DFT results

At the r2SCAN+rVV10 level, orthorhombic CeCsTe3Zn (Cmcm, no. 63) shows a NN Zn–Te separation of 2.64 Å, a NN Ce–Te separation of 3.15 Å and a NN Cs–Te separation of 3.81 Å.

At the r2SCAN level, Bi2TeO6 (Ccce) shows a lowest q = 0 optical phonon frequency ν_opt (minus sign if imaginary) of -56.95 1/cm, an ε∞ (isotropic average) of 5.459 and a zero-frequency electronic refractive index (directional average) of 2.337.

According to r2SCAN, the (100) surface of cubic FeSi64 (P-43m, no. 215) (outermost layer 7 Si (out of 8 Si), subsurface FeSi8, from the bulk band edges) has a surface electron affinity χ of 4.32 eV.

According to r2SCAN, orthorhombic titanium cobalt antimonide (Pnma, no. 62) has a net spin moment of 0.00 μB per atom.

At the HSE06 level, tetragonal Ge2Ni2PdRh (P4mm, no. 99) shows an average volume per atom of 13.0 A^3/atom.

At the r2SCAN+rVV10 level, monoclinic Se2Sr (C2/c, no. 15) shows an electron effective mass along a of 0.094 m₀, a me* along b of 0.36 m₀ and an effective mass of electrons along the ab-plane normal of 7.1 m₀.

According to revPBE+D3, corundum (aluminum(III) oxide) has a sound velocity, longitudinal of 10.6 km/s, a S-wave velocity VS of 6.26 km/s and a θD of 1007 K. As measured, it has a longitudinal speed of sound of 10.8 km/s (α-corundum structure, polycrystal, bulk density 3.987 g/cm3), a transverse speed of sound of 6.4 km/s (ceramic, 298 K, density 3.90 g/cm3) and a Debye temperature of 1035 K (α, low-temperature limit).

At the r2SCAN level, PrSb5O12 (R-3m) shows a number of 2p electrons per oxygen atom in filled states of 5.0 and an occupied O 2p band center relative to the valence band maximum of -2.34 eV.